Q: What does DFT-PBEsol give for Ti2Ta3CN4 (P3m1)?
A: The V/N is 10 Å3/atom.

Task: estimate the DFT-r2SCAN result for RbOH·H2O (Cmc21).
Answer: refractive index for light polarized along the a axis 1.554, nb 1.508 and refractive index for light polarized along the c axis 1.498

Q: What does PET-OMat-S (machine-learned potential) give for Ag2B (P63/mmc)?
A: The arithmetic mean of the Voigt and Reuss shear moduli is 35.93 GPa, the Young's modulus (Voigt–Reuss–Hill average) is 96.06 GPa, the elastic stiffness coefficient c11 is 127.4 GPa, the elastic stiffness coefficient c12 is 70.72 GPa, the elastic stiffness coefficient c13 is 83.25 GPa and the elastic stiffness coefficient c33 is 167.7 GPa.

Task: estimate the DFT-r2SCAN result for SnTiZrPb3O9 (Cm).
Answer: hole conductivity effective mass (directional harmonic mean) 0.732 m₀

Task: estimate the DFT-r2SCAN result for Pt2Ir2La3Ge4 (Immm).
Answer: free-carrier plasma energy without interband screening 2.77 eV, lowest of the three principal unscreened plasma energies 2.25 eV, position of the lowest plasmon resonance 13.30 eV, solar-weighted absorptance of an optically thick sample 52 %, VLT (10 nm film) 35 % and width of the hyperbolic region 0.00 eV

Task: estimate the DFT-r2SCAN result for Zr3Nb (Cmcm).
Answer: average Bader volume of Zr 19.8 Å^3 and average Bader volume of Nb 28.5 Å^3

Task: estimate the DFT-HSE06 result for Cs3Dy3HfS8 (R-3m) (remark: 4f levels left out).
Answer: theoretical band gap 2.7 eV

Q: What does DFT-r2SCAN give for Mg2Cu2O3 (Cmm2)?
A: The magnetic moment is 0.0 μB per atom.

Q: What does DFT-r2SCAN give for ZrNF (P21/c)?
A: The phonon free energy Fph(50 K) is 65 meV atom⁻¹, the phonon free energy Fph(100 K) is 64 meV atom⁻¹, the phonon free energy Fph(200 K) is 55 meV atom⁻¹, the phonon free energy Fph(298 K) is 38 meV atom⁻¹, the phonon free energy Fph(600 K) is -48 meV atom⁻¹ and the phonon free energy Fph(1000 K) is -218 meV atom⁻¹.

Task: estimate the DFT-r2SCAN result for cubic perovskite monostrontium ruthenate.
Answer: CIELAB lightness L* 40, a* -3, CIELAB yellow-blue coordinate b* -21 and CIELAB chroma 22

Q: What does PBEsol+D3(BJ) give for B6P2AsSb3 (P3m1)?
A: The V/N is 15 Å3/atom.

Q: What does DFT-PBEsol give for HfFeNi4 (R3m)?
A: The excess enthalpy over a mechanical mixture of F-43m HfFe5 and F-43m HfNi5 is 29.23 meV atom⁻¹, the νH is 0.307, the polycrystalline longitudinal sound velocity is 5.508 km/s, the transverse sound velocity vt of the polycrystalline aggregate is 2.907 km/s and the θD from elastic constants is 421.0 K.

Q: What does DFT-r2SCAN give for Y5Rh4In (P4/mmm)?
A: The ε″ (interband, 3 eV) is 11 and the ε″ (interband, 5 eV) is 8.7.

Q: What does DFT-r2SCAN give for PtMo (Amm2)?
A: The V/N is 15 Å3/atom.

Task: estimate the r2SCAN + SOC result for RuMo2Se4 (P-1) (remark: The undoped crystal's own electrons and holes change the coefficient by 10 μV/K or more up to 10¹⁸ per cm³ at 600 K and up to 10¹⁹ at 900 K, and the second set's often at heavier doping and lower temperature too. Those values, of which some even have their sign reversed, hang on the gap, and on giving electrons and holes the same relaxation time. r2SCAN usually makes a gap too narrow. HSE06 gives these bands a gap of 0.85 eV).
Answer: 300 K conductivity-to-relaxation-time ratio (undoped) 5.8e-05 ×10¹⁸ per Ω m s, 600 K conductivity-to-relaxation-time ratio (undoped) 0.028 ×10¹⁸ per Ω m s and 900 K conductivity-to-relaxation-time ratio (undoped) 0.29 ×10¹⁸ per Ω m s

Q: What does DFT-r2SCAN give for NaSr3Y(PO4)3F (P-3)?
A: The formation energy from the elements is -3.2 eV per atom.

Q: What does DFT-r2SCAN give for substitutional Cl on the O site (next to 1 Sc and 2 V) in V3Sc2O8 (C2/m) (1 out of 16)?
A: The a is 10.93 Å, the lattice constant b is 5.905 Å, the unit-cell parameter c is 4.934 Å, the average distance from the dopant site to its 3 nearest neighbors is 2.378 Å and the change in average atomic volume is 4.037 %.

Q: What does r2SCAN+rVV10 give for LaLi2KBr6 (R3)?
A: The V/N is 29 Å3/atom.

Q: What does DFT-r2SCAN give for AlZn5Sc2 (Amm2)?
A: The density of states at the Fermi level is 0.43 per eV per atom.

Q: What does r2SCANh give for Li5Sc4TiIr4InSn5 (I-4)?
A: The V/N is 17 Å3/atom.

Task: estimate the r2SCAN+rVV10 result for C6H12CaO12S2 (P-1).
Answer: elastic stiffness constant C44 4.5 GPa, elastic stiffness constant C55 4.9 GPa, elastic stiffness constant C66 9.8 GPa, elastic stiffness constant C14 -2.0 GPa, elastic stiffness constant C15 -1.0 GPa and elastic stiffness constant C16 -1.2 GPa

Q: What does DFT-r2SCAN give for Cr2MoSi (Ama2)?
A: The average Bader volume of Mo is 14.7 Å^3, the average Bader volume of Cr is 10.7 Å^3 and the average Bader volume of Si is 14.7 Å^3.

Task: estimate the ensemble Monte Carlo (on r2SCAN's valleys corrected by HSE06, with an input set by hand) result for InNaP2 (P-421m) (bands: hse06, direction: fastest, kelvin: 300, field: 100, length: 50, deformation: 0.5) (remark: with an input chosen by hand).
Answer: electron peak velocity v_peak 0.98 10⁷ cm/s, applied field needed to bring electrons to 90% of their highest drift velocity 59 kV/cm, drop in electron drift velocity from its peak to its value at twice the peak field 19 %, electron drift velocity under an applied field of 100 kV/cm 0.97 10⁷ cm/s, electron ⟨E⟩ at 100 kV/cm 0.259 eV and average electron velocity over the first 50 nm at 100 kV/cm 1.16 10⁷ cm/s

Q: What does r2SCAN+rVV10 give for the lead disulfide(10-10) surface (P-3m1)?
A: The surface energy σ is 0.2 J m⁻².

Q: What does DFT-r2SCAN give for KCuCrSe3 (P21/m)?
A: The magnetic polarization J is 0.21 T and the electron spin polarisation at εF is 23 %.

Q: What does r2SCAN+rVV10 with HSE06 band edges give for the SrMnO3 (110) (Pm-3m)/CeO2 (110) (Fm-3m) heterointerface?
A: The valence band offset Ev(SrMnO3) − Ev(CeO2) is 0.0428 eV and the conduction band offset Ec(SrMnO3) − Ec(CeO2) is -1.48 eV.

Q: What does r2SCAN with HSE06 band edges give for substitutional Cl on the O site in ZrCa2O4 (Pbam) (at (0.23, 0.04, 0), Wyckoff 4g, synthesis conditions most conducive to this defect) (remark: further charges may be stable)?
A: The defect formation energy with EF halfway between the VBM and CBM is 0.16 eV.

Task: estimate the MACE-MPA-0 (machine-learned potential) result for NbTaS5 (Immm).
Answer: formation energy from the elements -0.6 eV per atom

Q: What does DFT-r2SCAN give for ScMn6Si6 (P6/mmm)?
A: The worst-axis resistivity scaling figure of merit ρ0 × λ is 82.9 ×10⁻¹⁶ Ω m².

Task: estimate the vdW-DF3-opt1 result for the Zn3Cu2Au3(10-10) surface (P-62m) (slab thickness = 18.1 Å).
Answer: density of states within about 0.2 eV of the Fermi energy 0.320 states/eV per atom

Q: What does r2SCAN+rVV10 give for a film of HoHg (111) (Pm-3m) on SiC (100) (F-43m), lattice match 4?
A: The minimum distance across the interface d_min is 2.22 Å.

Q: What does DFT-r2SCAN give for La2Ca3Ge4 (P21/c)?
A: The Ge 4p electron count per atom (filled states) is 3.5 and the band center ε_4p − E_VBM of occupied Ge states is -1.65 eV.